compound, symmetry, case, functional, result
Pd2P (111), "Fm-3m, No. 225", 9.8 Å film, PBEsol+DMFT, electronic heat capacity coefficient γ 2.829 mJ/(mol K²)
Cu5Au2Si, "I4/mmm, No. 139", -, r2SCAN, energy above hull 36 meV/atom; cohesive energy 3.91 eV/atom; states at Fermi level 0.28 per eV per atom; unenhanced Sommerfeld coefficient 5.20 mJ/(mol K²); density 11.71 g/cm³; formation energy with spin-orbit coupling -0.037 eV/atom
TiMn3Ga2C2, "P3m1, No. 156", -, r2SCAN, energy above hull 78 meV/atom; cohesive energy 4.72 eV/atom; states at Fermi level 0.34 per eV per atom; unenhanced Sommerfeld coefficient 6.48 mJ/(mol K²); density 6.61 g/cm³
Ba2Pt3AgGa4, P-4m2, -, r2SCAN, energy above hull 39 meV/atom; cohesive energy 4.27 eV/atom; states at Fermi level 0.55 per eV per atom; unenhanced Sommerfeld coefficient 13.0 mJ/(mol K²); density 9.64 g/cm³; formation energy with spin-orbit coupling -0.721 eV/atom
ZrTi2Cu2Zn2, C2/m, -, r2SCAN, energy above hull 96 meV/atom; cohesive energy 3.83 eV/atom; states at Fermi level 0.60 per eV per atom; unenhanced Sommerfeld coefficient 9.80 mJ/(mol K²); density 6.86 g/cm³
Y2Mn3Si5, "P4/mnc, No. 128", -, r2SCAN, energy above hull 0.0 meV/atom; cohesive energy 4.71 eV/atom; states at Fermi level 0.41 per eV per atom; unenhanced Sommerfeld coefficient 9.5 mJ/(mol K²); density 5.16 g/cm³
Mn3Sn2, "Pnma, No. 62", -, r2SCAN, vibrational entropy (50 K) 20.0 J/(mol K); vibrational entropy (100 K) 64.0 J/(mol K); vibrational entropy (200 K) 134.0 J/(mol K); vibrational entropy (298 K) 180.5 J/(mol K); vibrational entropy (600 K) 265.5 J/(mol K); vibrational entropy (1000 K) 328.5 J/(mol K)
TiSiC2, R3m, -, PBEsol, lowest optical phonon at the zone centre (negative if imaginary) 164.7 cm⁻¹; mean linear thermal expansion coefficient at 300 K 2.657 10⁻⁶/K; thermal expansion coefficient across the c axis at 300 K 3.042 10⁻⁶/K; thermal expansion coefficient along the c axis at 300 K 1.888 10⁻⁶/K; mean Grüneisen parameter at 300 K 0.654; heat capacity at constant pressure at 300 K 64.44 J/(mol K)